First-principles data

r²SCAN gives the CsCl-type rhodium aluminide(221) surface a surface energy γ of 2.34 J m-2.
r²SCAN predicts that the fluorite plutonium dioxide(110) surface (top layer PuO2, then PuO2) has a surface energy γ of 1.41 J m-2.
r2SCAN+rVV10 predicts that the Hf3ZnN(001) surface (Cmcm) has a surface energy γ of 2.41 J m-2.
r²SCAN gives the MnCu3P2(11-20) surface (R-3m) (remark: perhaps lowered by a distortion) a surface energy γ of 0.68 J m-2.